crystal; space group; functional; result
La2PNSe4; P21; r2SCAN+rVV10; unit cell volume (80 atoms) 1876 Å³
Cs2HgCl4 (caesium tetrachloromercurate); Pnma; PBE0; "unit cell volume 1081 Å³; number of atoms in the cell 28"
HfZr2Pt9; P4/mmm; DFT-r2SCAN; unit cell volume (Z = 1) 194.5 Å³
Sr3V2Se7; I4/mmm; GAM; unit cell volume (24 atoms) 655.2 Å³